C2/m Ga₂O₃(100) on a C2/c SrGa₄O₇(100) substrate by r2SCAN+rVV10 with HSE06 band edges -> valence offset (film less substrate) -0.914 eV, conduction offset (film less substrate) -1.12 eV